Computed values

- monoclinic C7H14O6 (C2): r2SCAN+rVV10 formation energy -0.5 eV/atom
- cubic KHgF3 (Pm-3m), p-type conduction: HSE06+SOC Seebeck coefficient at 600 K (doping 1e+18 per cm³) 732 μV/K, Seebeck coefficient at 600 K (doping 1e+19 per cm³) 533 μV/K, Seebeck coefficient at 600 K (doping 1e+20 per cm³) 335 μV/K, Seebeck coefficient at 600 K (doping 1e+21 per cm³) 138 μV/K